Computed values

## AgTeSe₃ (space group C2/m, no. 12)
HSE06 + spin-orbit coupling results
electrical conductivity per relaxation time σ/τ of the undoped material in its most conductive direction at 300 K: 0.16 ×10¹⁸ per Ω m s
electrical conductivity per relaxation time σ/τ of the undoped material in its most conductive direction at 600 K: 2.1 ×10¹⁸ per Ω m s
electrical conductivity per relaxation time σ/τ of the undoped material in its most conductive direction at 900 K: 6.5 ×10¹⁸ per Ω m s
undoped electrical conductivity normalised by relaxation time τ (second principal axis, 300 K): 0.081 ×10¹⁸ per Ω m s
undoped electrical conductivity normalised by relaxation time τ (second principal axis, 600 K): 1.1 ×10¹⁸ per Ω m s
undoped electrical conductivity normalised by relaxation time τ (second principal axis, 900 K): 2.8 ×10¹⁸ per Ω m s

## Sr₂Mn₂O₅ (space group Pbam, no. 55), (010)-oriented surface, O termination above Sr, from the bulk band edges
HSE06 results
surface ionization energy: 5.91 eV

## Fr₃CoBr₅ (space group I4/mcm, no. 140)
HSE06 results
max abs(m) in Co atomic spheres: 2.61 μB

## hafnon (HfSiO₄), v_O-v_Si
HSE06 results
remark: the host may rearrange around v_O–v_Si(-4); v_O–v_Si(-4) may not be converged; v_O–v_Si can rearrange into a lower defect
trap level Et − Ev (3-/4-): 6.87 eV
trap depth Ec − Et (3-/4-): 0.37 eV

## Y8Sn5Sb (space group I-4)
r2SCAN results
unscreened plasma frequency: 1.34 eV
RMS Fermi velocity: 1.72 ×10⁵ m/s
λ × ρ0: 50.8 ×10⁻¹⁶ Ω m²
ħω_p,min: 1.32 eV
largest principal plasma frequency: 1.37 eV
product of resistivity and electron mean free path along the most favourable axis: 48.4 ×10⁻¹⁶ Ω m²

## Zr2FeIr9 (space group P4/mmm)
r2SCAN results
magnitude of the Fe spin magnetic moment with spin-orbit coupling: 3.27 μB
total spin magnetic moment with spin-orbit coupling: 3.19 μB per formula unit

## ilmenite ZnSnO₃, v_Zn center
r2SCAN with HSE06 band edges results
number of unpaired spins in charge state +4: 0.00
number of unpaired spins in charge state +3: 1
number of unpaired spins in charge state +2: 2
number of unpaired spins in charge state -1: 1
number of unpaired spins in charge state -2: 0.00

## Cu8Nb8O23 (space group Pm), no spin
r2SCAN results
ΔHf: -2.08 eV atom⁻¹

## Bi₃InSn₂Se₈ (space group C2/m, no. 12), v_Bi center, Wyckoff position 2a (0, 0, 0)
r2SCAN+rVV10 with HSE06 band edges results
remark: further charges may be stable
acceptor ionization energy (0/1-): 0.00 eV
trap depth Ec − Et (0/1-): 0.65 eV
trap level Et − Ev (1-/2-): 0.01 eV
trap depth Ec − Et (1-/2-): 0.64 eV
trap level Et − Ev (2-/3-): 0.03 eV
trap depth Ec − Et (2-/3-): 0.62 eV

## VIr/InP(110) interface
r2SCAN results
interfacial energy σ: 0.98 J/m^2

## Na₂SrCeTe₄ (space group P2/m, no. 10)
r2SCAN+rVV10 results
ΔHf: -1.46 eV atom⁻¹

## MgMnSn (space group Pnma, no. 62)
r2SCAN results
shortest Mn–Sn bond length: 2.75 angstrom
shortest Mg–Sn bond length: 2.95 angstrom

## Tb₂Au₂Sn (space group P4/mbm, no. 127)
r2SCAN results
remark: 4f moments left out
magnetization M: 0.00 μB/atom

## Ag₅BiSe₅ (space group C2/m, no. 12)
r2SCAN results
elastic constant C11: 56.5 GPa
elastic constant C12: 20.3 GPa
elastic constant C13: 33.6 GPa
elastic constant C22: 126 GPa
elastic constant C23: 28.5 GPa
elastic constant C33: 83.1 GPa

## Au/GaAs(110) interface
r2SCAN with HSE06 band edges results
remark: this method failed a lab check: a barrier's change between two contacts on one III–V crystal; this method failed a lab check: a barrier's change between two nitrides or other such compounds on Si or Ge
n-type barrier height: 0.82 eV
p-type barrier height: 0.41 eV
measured: Au on GaAs: Schottky barrier for electrons = 0.9 eV (n-type, typical value), Schottky barrier for holes = 0.52 eV (Fermi level above valence maximum at interface, from Schottky barrier data)

## Hf3RhCo2 (space group P4/mmm), neutral Co-on-Hf antisite (8-fold site), 24-atom cell
TM results
electronic density of states near the Fermi level (within about 0.4 eV): 0.688 states/eV per atom
electron spin polarization in an energy window around EF: 22.23 %
net magnetic moment of the simulation cell (spin only): 11.66 μB
largest single-site spin moment (m_max): 2.079 μB

## NaGdF₄ (space group I4₁/amd, no. 141)
HSE06 results
calculated minimum direct band gap: 9.02 eV

## ScHfPt₄Ga₂ (space group P6̄m2, no. 187)
r2SCAN results
Sc-3d N(EF) per eV per Sc atom: 0.56
Hf-5d N(EF) per eV per Hf atom: 0.62
Pt-5d N(EF) per eV per Pt atom: 0.18
Ga-4s N(EF) per eV per Ga atom: 0.032
Ga-4p N(EF) per eV per Ga atom: 0.55

## NaMnPuCl₆ (space group P3̄1c, no. 163)
r2SCAN+U+rVV10 results
convex hull distance ΔE_hull: 36 meV per atom
mass per unit volume: 3.79 g/cm^3
formation energy with SOC: -2.043 eV atom⁻¹

## TlCrP₂S₇ (space group C2, no. 5)
r2SCAN results
mean atoms-in-molecules (AIM) charge on Tl: 0.75 e
mean atoms-in-molecules (AIM) charge on Cr: 1.42 e
mean atoms-in-molecules (AIM) charge on P: 1.61 e
mean atoms-in-molecules (AIM) charge on S: -0.77 e

## ZrNi₅Sb (space group P4/mmm, no. 123)
r2SCAN results
4d orbital population per Zr atom (occupied states): 3.2
occupied Zr 4d band centre relative to EF: -3.30 eV
3d orbital population per Ni atom (occupied states): 8.9
occupied Ni 3d band centre relative to EF: -2.20 eV
5s orbital population per Sb atom (occupied states): 1.7
occupied Sb 5s band centre relative to EF: -10.48 eV

## AgCdAlTe3 (space group Cm), electrons
r2SCAN + spin-orbit coupling results
remark: The undoped crystal's own electrons and holes change the coefficient by 10 μV/K or more up to 10¹⁸ per cm³ at 900 K, and the second set's often at heavier doping and lower temperature too. Those values hang on the gap, and on giving electrons and holes the same relaxation time. r2SCAN usually makes a gap too narrow. HSE06 gives these bands a gap of 1.22 eV
(S²σ/τ)_max at T = 300 K subject to abs(S) ≥ 100 μV/K: 1.4 ×10¹⁰ W/(m K² s)

## LaMgAg (space group P6̄m2, no. 187)
r2SCAN results
shortest Mg–Ag bond length: 2.91 angstrom
shortest La–Mg bond length: 3.40 angstrom

## C₄H₁₂Cl₉NW₃ (space group P3̄m1, no. 164)
r2SCAN+rVV10 shifted to the HSE06 gap results
long-wavelength refractive index: 2.09
clamped-ion dielectric permittivity ε(∞): 4.37
real part of the complex refractive index at 589 nm: 2.26
birefringence Δn at long wavelengths: 0.023
Δn at 589 nm: 0.019
photon energy at which the direct absorption coefficient reaches 1 μm⁻¹: 1.55 eV

## CsCdBr₃ (space group P6₃/mmc, no. 194), Pr_Cd center, at the chemical potential limit most favorable to the defect
r2SCAN+rVV10 with HSE06 band edges results
formation energy at the VBM for charge state +1: -1.89 eV
formation energy at the VBM for charge state 0: 1.37 eV
formation energy at the VBM for charge state -1: 4.63 eV

## HgZnSn₂Sb₄ (space group I4̄, no. 82)
LDA results
lowest zone-centre optic mode frequency (negative when imaginary): 34.70 cm-1

## ZrPtSSe₃ (space group P3m1, no. 156)
rVV10 results
remark: doubtful: the gap is so narrow that the bands may be crossed or inverted
calculated direct band gap: 0.740 eV

## RhPt₂Ga₂ (space group P3̄m1, no. 164)
r2SCAN results
electronic DOS at the Fermi energy: 0.19 per eV per atom

## monoclinic Li2ZrO3 (space group C2/c)
r2SCAN results
energy of the self-trapped electron level below the conduction band edge: 1.70 eV
stabilization energy due to electron self-trapping: 0.36 eV
depth of the self-trapped electron level on Zr: 1.70 eV

## Si(001)/Er₃Si₅(112̄1) heterointerface with Se atoms occupying Si sites, 1.69×10¹⁴ cm⁻²
r2SCAN results
remark: another sort of site lies lower; a lone dopant may differ; an idealized interface; this method failed its lab check
solute energy measured from the principal interface site (substitutional for Si, third Er₃Si₅ atomic plane): 0.23 eV
E(Si site, bulk Er₃Si₅) − E(main interface site): 0.00 eV

## Mg₆In₂N (space group P4/mmm, no. 123)
r2SCAN results
In-5s N(EF) per eV per In atom: 0.059
In-5p N(EF) per eV per In atom: 0.77
N-2p N(EF) per eV per N atom: 0.17

## Y₂Hf₂O₅Se₂ (space group I4/mmm, no. 139), Zr_Y center, at the chemical potential limit most favorable to the defect
r2SCAN with HSE06 band edges results
formation energy at the VBM for charge state +1: -0.69 eV
formation energy at the VBM for charge state 0: 1.50 eV
formation energy at the VBM for charge state -1: 4.39 eV